Computed values

Q: What does r²SCAN+U give for Li2FeSnO4 (space group C2/c)?
A: The iron 3d occupation number per atom is 6.2, the occupied Fe 3d band center relative to the valence band maximum is -3.18 eV, the tin 5s occupation number per atom is 0.7, the occupied Sn 5s band center relative to the valence band maximum is -7.93 eV, the tin 5p occupation number per atom is 0.9 and the occupied Sn 5p band center relative to the valence band maximum is -5.63 eV.

Q: What does r2SCAN give for FeIr5Al4 (space group P4/mmm)?
A: The iron 3d occupation number per atom is 6.4, the mean energy of the filled iron 3d states measured from the Fermi level is -4.14 eV, the iridium 5d occupation number per atom is 8.2, the mean energy of the filled iridium 5d states measured from the Fermi level is -3.98 eV, the aluminum 3p occupation number per atom is 2.2 and the mean energy of the filled aluminum 3p states measured from the Fermi level is -5.55 eV.

Q: What does r2SCAN give for Nb3VRu4 (space group P4/mmm)?
A: The niobium 4d occupation number per atom is 4.1, the mean energy of the filled niobium 4d states measured from the Fermi level is -2.88 eV, the vanadium 3d occupation number per atom is 3.7, the mean energy of the filled vanadium 3d states measured from the Fermi level is -2.92 eV, the ruthenium 4d occupation number per atom is 7.3 and the mean energy of the filled ruthenium 4d states measured from the Fermi level is -3.09 eV.

Task: estimate the r2SCAN result for Ca4Ag2Au5 (space group P2/m).
Answer: silver 4d occupation number per atom 9.9, mean energy of the filled silver 4d states measured from the Fermi level -5.18 eV, gold 5d occupation number per atom 9.8 and mean energy of the filled gold 5d states measured from the Fermi level -4.64 eV

Q: What does r2SCAN give for Hf3TaNi12 (space group P4/mmm)?
A: The hafnium 5d occupation number per atom is 3.2, the mean energy of the filled hafnium 5d states measured from the Fermi level is -4.10 eV, the tantalum 5d occupation number per atom is 4.1, the mean energy of the filled tantalum 5d states measured from the Fermi level is -4.20 eV, the nickel 3d occupation number per atom is 8.8 and the mean energy of the filled nickel 3d states measured from the Fermi level is -2.94 eV.

Q: What does r2SCAN give for Ag14AuAs (space group Amm2)?
A: The silver 4d occupation number per atom is 9.9, the mean energy of the filled silver 4d states measured from the Fermi level is -4.72 eV, the gold 5d occupation number per atom is 9.8, the mean energy of the filled gold 5d states measured from the Fermi level is -4.40 eV, the arsenic 4s occupation number per atom is 1.9 and the mean energy of the filled arsenic 4s states measured from the Fermi level is -10.83 eV.

Task: estimate the r2SCAN result for Ba2RhAu (space group P21/m).
Answer: barium 5p occupation number per atom 6.0, mean energy of the filled barium 5p states measured from the Fermi level -13.60 eV, rhodium 4d occupation number per atom 9.0, mean energy of the filled rhodium 4d states measured from the Fermi level -1.09 eV, gold 5d occupation number per atom 9.8 and mean energy of the filled gold 5d states measured from the Fermi level -4.38 eV

Q: What does r²SCAN+U+rVV10 give for Hg3VS2F6 (space group C2/m)?
A: The mercury 5d occupation number per atom is 9.9, the occupied Hg 5d band center relative to the valence band maximum is -6.32 eV, the vanadium 3d occupation number per atom is 2.7, the occupied V 3d band center relative to the valence band maximum is -4.07 eV, the sulfur 3p occupation number per atom is 4.7 and the occupied S 3p band center relative to the valence band maximum is -3.21 eV.

Q: What does r²SCAN+rVV10 give for Ru2BrCl5 (space group Pmmn)?
A: The ruthenium 4d occupation number per atom is 6.7, the mean energy of the filled ruthenium 4d states measured from the Fermi level is -2.58 eV, the bromine 4p occupation number per atom is 5.1, the mean energy of the filled bromine 4p states measured from the Fermi level is -3.23 eV, the chlorine 3p occupation number per atom is 5.2 and the mean energy of the filled chlorine 3p states measured from the Fermi level is -3.82 eV.

Task: estimate the r2SCAN result for Ga2AsS4 (space group P4/nnc).
Answer: sulfur 3p occupation number per atom 4.5 and occupied S 3p band center relative to the valence band maximum -2.59 eV

Task: estimate the r²SCAN+U result for Ba2La3Cr3Ti2O15 (space group Cmmm).
Answer: barium 5p occupation number per atom 5.9, occupied Ba 5p band center relative to the valence band maximum -11.27 eV, lanthanum 5d occupation number per atom 1.1, occupied La 5d band center relative to the valence band maximum -3.63 eV, lanthanum 4f occupation number per atom 0.2 and occupied La 4f band center relative to the valence band maximum -2.56 eV

Q: What does r2SCAN give for BaBi2Mo4O16 (space group C2/c)?
A: The barium 5p occupation number per atom is 5.9, the occupied Ba 5p band center relative to the valence band maximum is -10.10 eV, the bismuth 6s occupation number per atom is 1.8, the occupied Bi 6s band center relative to the valence band maximum is -7.85 eV, the bismuth 6p occupation number per atom is 1.1 and the occupied Bi 6p band center relative to the valence band maximum is -4.06 eV.

Task: estimate the r2SCAN result for YTa3O9 (space group Pnma).
Answer: yttrium 4d occupation number per atom 1.1, occupied Y 4d band center relative to the valence band maximum -3.21 eV, tantalum 5d occupation number per atom 2.3, occupied Ta 5d band center relative to the valence band maximum -4.26 eV, oxygen 2p occupation number per atom 4.9 and occupied O 2p band center relative to the valence band maximum -2.79 eV

Q: What does r2SCAN give for LaAm3N4 (space group Cmmm)?
A: The lanthanum 5d occupation number per atom is 1.4, the mean energy of the filled lanthanum 5d states measured from the Fermi level is -2.45 eV, the lanthanum 4f occupation number per atom is 0.2, the mean energy of the filled lanthanum 4f states measured from the Fermi level is -2.16 eV, the americium 6d occupation number per atom is 1.4 and the mean energy of the filled americium 6d states measured from the Fermi level is -2.50 eV.

Task: estimate the r²SCAN+U result for PbCo2(HPO4)(PO4)(OH)·H2O (space group P21/m).
Answer: lead 6s occupation number per atom 1.9, occupied Pb 6s band center relative to the valence band maximum -5.59 eV, lead 6p occupation number per atom 0.8, occupied Pb 6p band center relative to the valence band maximum -4.22 eV, cobalt 3d occupation number per atom 7.2 and occupied Co 3d band center relative to the valence band maximum -2.28 eV

Q: What does r2SCAN give for Ba8Ca3Nb5O24 (space group I4/mmm)?
A: The barium 5p occupation number per atom is 5.9, the mean energy of the filled barium 5p states measured from the Fermi level is -10.69 eV, the niobium 4d occupation number per atom is 2.6, the mean energy of the filled niobium 4d states measured from the Fermi level is -3.18 eV, the oxygen 2p occupation number per atom is 5.1 and the mean energy of the filled oxygen 2p states measured from the Fermi level is -1.69 eV.

Task: estimate the r²SCAN+rVV10 result for C10H8N2O8Se2V2 (space group P-1).
Answer: carbon 2p occupation number per atom 2.6, occupied C 2p band center relative to the valence band maximum -5.90 eV, oxygen 2p occupation number per atom 4.7, occupied O 2p band center relative to the valence band maximum -4.21 eV, selenium 4p occupation number per atom 2.0 and occupied Se 4p band center relative to the valence band maximum -6.53 eV

Q: What does r2SCAN give for Co2Ni3Rh (space group C2/m)?
A: The cobalt 3d occupation number per atom is 7.7, the mean energy of the filled cobalt 3d states measured from the Fermi level is -2.92 eV, the nickel 3d occupation number per atom is 8.8, the mean energy of the filled nickel 3d states measured from the Fermi level is -2.36 eV, the rhodium 4d occupation number per atom is 8.3 and the mean energy of the filled rhodium 4d states measured from the Fermi level is -3.28 eV.

Task: estimate the r2SCAN result for Mn2Rh5GeB2 (space group P4/mbm).
Answer: germanium 4p occupation number per atom 2.8, mean energy of the filled germanium 4p states measured from the Fermi level -4.78 eV, boron 2p occupation number per atom 2.4 and mean energy of the filled boron 2p states measured from the Fermi level -5.03 eV

Q: What does r2SCAN give for Zr2FeGa8 (space group P4/mmm)?
A: The zirconium 4d occupation number per atom is 3.3, the mean energy of the filled zirconium 4d states measured from the Fermi level is -2.91 eV, the iron 3d occupation number per atom is 7.0, the mean energy of the filled iron 3d states measured from the Fermi level is -2.20 eV, the gallium 4s occupation number per atom is 1.1 and the mean energy of the filled gallium 4s states measured from the Fermi level is -6.94 eV.

Task: estimate the r2SCAN result for ZrCoRu2B (space group P4/mmm).
Answer: boron 2p occupation number per atom 2.6 and mean energy of the filled boron 2p states measured from the Fermi level -4.49 eV

Task: estimate the r2SCAN result for Sr3Mg7Au4 (space group C2/m).
Answer: gold 5d occupation number per atom 9.8 and mean energy of the filled gold 5d states measured from the Fermi level -4.93 eV

Task: estimate the r²SCAN+rVV10 result for C11H15N5O6 (space group P21).
Answer: nitrogen 2p occupation number per atom 3.2 and occupied N 2p band center relative to the valence band maximum -5.25 eV

Task: estimate the r2SCAN result for TiNi2Pt8 (space group C2/m).
Answer: titanium 3d occupation number per atom 2.7, mean energy of the filled titanium 3d states measured from the Fermi level -3.04 eV, nickel 3d occupation number per atom 8.7, mean energy of the filled nickel 3d states measured from the Fermi level -1.98 eV, platinum 5d occupation number per atom 9.0 and mean energy of the filled platinum 5d states measured from the Fermi level -3.66 eV

Q: What does r2SCAN give for TbZnPO (space group R-3m)?
A: The terbium 5d occupation number per atom is 1.5, the occupied Tb 5d band center relative to the valence band maximum is -4.62 eV, the zinc 3d occupation number per atom is 10, the occupied Zn 3d band center relative to the valence band maximum is -7.46 eV, the phosphorus 3p occupation number per atom is 4.6 and the occupied P 3p band center relative to the valence band maximum is -3.01 eV.

Q: What does r²SCAN+rVV10 give for BaAgSnTe3 (space group P21/m)?
A: The tin 5p occupation number per atom is 2.0, the tellurium 5s occupation number per atom is 1.8, the mean energy of the filled tellurium 5s states measured from the Fermi level is -10.91 eV, the tellurium 5p occupation number per atom is 4.7 and the mean energy of the filled tellurium 5p states measured from the Fermi level is -2.24 eV.

Q: What does r²SCAN+rVV10 give for C10H14Cl2F5N3Ti (space group C2/c)?
A: The nitrogen 2p occupation number per atom is 3.7, the occupied N 2p band center relative to the valence band maximum is -4.71 eV, the hydrogen 1s occupation number per atom is 0.7, the occupied H 1s band center relative to the valence band maximum is -5.87 eV, the titanium 3d occupation number per atom is 2.3 and the occupied Ti 3d band center relative to the valence band maximum is -2.92 eV.

Task: estimate the r2SCAN result for URuGa (space group P-62m).
Answer: uranium 6d occupation number per atom 2.8, mean energy of the filled uranium 6d states measured from the Fermi level -2.69 eV, uranium 5f occupation number per atom 2.8, mean energy of the filled uranium 5f states measured from the Fermi level -0.89 eV, ruthenium 4d occupation number per atom 7.2 and mean energy of the filled ruthenium 4d states measured from the Fermi level -2.41 eV

Task: estimate the r²SCAN+rVV10 result for Cs2AgGeCl5 (space group Cmc21).
Answer: germanium 4p occupation number per atom 1.5, chlorine 3p occupation number per atom 5.6 and occupied Cl 3p band center relative to the valence band maximum -2.60 eV

Task: estimate the r2SCAN result for RaBiAtO6 (space group P312).
Answer: bismuth 6s occupation number per atom 1.0, occupied Bi 6s band center relative to the valence band maximum -8.99 eV, bismuth 6p occupation number per atom 1.1, occupied Bi 6p band center relative to the valence band maximum -4.29 eV, astatine 6p occupation number per atom 2.0 and occupied At 6p band center relative to the valence band maximum -5.44 eV

Q: What does r2SCAN give for MgTaRhIr (space group I-4m2)?
A: The tantalum 5d occupation number per atom is 3.9, the mean energy of the filled tantalum 5d states measured from the Fermi level is -3.67 eV, the rhodium 4d occupation number per atom is 8.4, the mean energy of the filled rhodium 4d states measured from the Fermi level is -3.35 eV, the iridium 5d occupation number per atom is 8.1 and the mean energy of the filled iridium 5d states measured from the Fermi level is -3.63 eV.

Task: estimate the r²SCAN+U+rVV10 result for Fe3Br8 (space group C2/m).
Answer: iron 3d occupation number per atom 6.0, occupied Fe 3d band center relative to the valence band maximum -4.83 eV, bromine 4p occupation number per atom 5.5 and occupied Br 4p band center relative to the valence band maximum -1.67 eV